Simulation summary

1. VRhAl₂ (P4/mmm): r²SCAN ħω_p 2.65 eV, square root of the mean-square Fermi velocity 2.34 ×10⁵ m/s, ρ0λ product 19.9 ×10⁻¹⁶ Ω m², minimum unscreened plasma frequency 2.57 eV, maximum Drude plasma frequency 2.69 eV, product of resistivity and electron mean free path along the most favourable axis 17.3 ×10⁻¹⁶ Ω m²
2. AsN₉ (P2₁/c): HSE06+D3 V/N 14 Å3/atom
3. MnNiGa (P6₃/mmc): r²SCAN magnetization M 1.3 Bohr magnetons per atom
4. KAcTe₂ (P6₃/mmc): r2SCAN+rVV10 principal EFG component Vzz at the K site -0.76 ×10²¹ V/m², EFG asymmetry parameter η at the K site 0.00, abs(CQ) for K 1.11 MHz, highest nuclear quadrupole resonance frequency of potassium 0.557 MHz, principal EFG component Vzz at the Ac site 3.69 ×10²¹ V/m², EFG asymmetry parameter η at the Ac site 0.00
5. Ba₃InSe₄Br (I4/mcm), vanadium at the indium position: r2SCAN+rVV10 with HSE06 band edges PL FWHM (300 K, electron capture, initial charge +1) 0.43 eV
6. aluminum monotelluride (R3m), at 1.5 GPa: MACE-MPA-0+D3(BJ) (machine-learned potential) V/N 29 Å3/atom
7. C₈H₉NO₂S (P-1): r2SCAN+rVV10 stiffness coefficient c45 -1.4 GPa, stiffness coefficient c46 2.5 GPa, stiffness coefficient c56 0.2 GPa
8. Li₂BaPaF₈ (I-4): r2SCAN shifted to the HSE06 gap zero-frequency electronic refractive index 1.49, high-frequency dielectric constant ε∞ 2.22, n(589 nm) 1.50, long-wavelength Δn 0.019, birefringence at a wavelength of 589 nm 0.020, Abbe number (νd) 86
9. Ag₃TaS₄ (P-43m), tantalum antisite on the silver site, in the growth that favours it most: r2SCAN+rVV10 with HSE06 band edges (remark: further charges may be stable) defect formation energy of the +1 charge state for EF at the valence band edge 2.49 eV, defect formation energy of the 0 charge state for EF at the valence band edge 3.55 eV, defect formation energy of the -1 charge state for EF at the valence band edge 6.06 eV, defect formation energy of the -2 charge state for EF at the valence band edge 9.42 eV
10. AgZn₂InS₄ (I-42m): r²SCAN refractive index for light polarized perpendicular to the c axis 2.440, refractive index nc (E ∥ c) 2.464
11. In₂AlAsSe₃ (Cm), at 300 K: r2SCAN+rVV10 force from third-order IFCs as % of that from second-order IFCs at classical thermal displacements 18, percentage of the inverse lifetime of heat-carrying phonons due to four-phonon collisions 18, off-diagonal contribution to lattice thermal conductivity in percent 1
12. Cs2NaErF6 (Fm-3m), electrons: r2SCAN + SOC Seebeck coefficient at 900 K and a carrier concentration of 1e+18 cm⁻³ -536 uV/K, Seebeck coefficient at 900 K and a carrier concentration of 1e+19 cm⁻³ -339 uV/K, Seebeck coefficient at 900 K and a carrier concentration of 1e+20 cm⁻³ -157 uV/K